Calculations on rhombohedral Mo1 O12 P3 Ti1 in R3c with Meep, on r2SCAN with the gap of HSE06 yield an efficiency of a flat lens's zone at 633 nm of 12.5 %.

With Meep, on r2SCAN with the gap of HSE06, we obtain for Cd3SiP2S2 in P-4m2 an efficiency of a flat lens's zone at 633 nm of 52 %.